| Compound | Space group | Case | Method | Result |
|---|---|---|---|---|
| Pd2In3 | P-3m1 | ε_biax = +1.2% in the (0001) plane | DFT (r2SCAN) | reflectance R at λ = 589 nm 57.51 %; n(589 nm) 2.963; 589 nm extinction coefficient 3.491; n(193 nm) 1.214; 193 nm extinction coefficient 1.830 |
| Ca4Mg | P-421c | (001) surface, 7.7 Å film | HISS | DOS near EF (about ±0.2 eV) 0.763 states/eV per atom |
| MgVF6 | C2/m | ε_biax = +2% in the (100) plane | DFT-PBEsol | cell volume per atom 13.9 Å³/atom |
| LaPd2Zn | Pnma | - | DFT (r2SCAN) | reflectance at 450 nm 49 %; reflectance at 550 nm 49 %; reflectance at 633 nm 51 %; reflectance at 650 nm 52 % |